triclinic copper(II) tungstate by BLYP → unit cell volume (Z = 2) 154.3 Å³
tetragonal Ag4 As3 Ba2 Sn1 in P-4m2 by r2SCAN meta-GGA → cell volume V 242.4 Å³, number of atoms in the cell 10
WRu2Ni3Al4 in P4mm by DFT (PBEsol) → conventional cell volume 126.2 Å³, number of formula units Z 1
monoclinic Rb2 S2 Se1 Sn2 in C2/m by r2SCAN+rVV10 → unit cell volume (Z = 2) 429.7 Å³